DFT results

CsRb₂SiF₇ [P4/mbm], neutral vacancy on the Rb sublattice (V_Rb), in the rubidium-rich limit by r²SCAN -> formation energy E_f 5.53 eV